Computed values

Compound & Symmetry & Case & Theory & Result \\
\hline
CuIr2Y2 & Immm & - & r2SCAN & density of states at the Fermi level with spin-orbit coupling 0.61 per eV per atom; cohesive energy per atom with spin-orbit coupling (SOC) 5.67 eV atom⁻¹ \\
ZnHg2Te3 & P3m1 & Sb substitutional on Hg (Sb(Hg)) (site 1 of 2), 1-in-8 replacement & WC & computed gap between the highest occupied and lowest unoccupied levels 0.000 eV \\